[r2SCAN+rVV10] FePd2Se6 (#12): density of states at the Fermi level = 0.27 per eV per atom
[r2SCAN] HfCuGaAl (#47): density of states at the Fermi level = 0.30 per eV per atom
[r2SCAN+U] CoO2 (C2/m): density of states at the Fermi level = 0.14 per eV per atom
[r2SCAN] YNi3Si (#99): density of states at the Fermi level = 0.68 per eV per atom
[r2SCAN] Hf4Fe3Ir (#47): density of states at the Fermi level = 0.44 per eV per atom
[r2SCAN] Zr3Fe2Ge4 (C2/m): density of states at the Fermi level = 0.37 per eV per atom
[r2SCAN] strontium monosilicide (SrSi) (#63): density of states at the Fermi level = 0.42 per eV per atom
[r2SCAN] BaAg6Se4 (#187): density of states at the Fermi level = 0.019 per eV per atom